Computed values

formula	space group	case	functional	remark	net spin moment of the cell [μB]	largest spin moment on one atom [μB]
Cs2PtI6	Fm-3m	neutral Pt interstitial, 36-atom cell	GGA-PBEsol	doubtful	0.251	0.034
LaMnSbO6	P312	neutral oxygen self-interstitial, 27-atom simulation cell	r2SCAN meta-GGA	-	9	2.805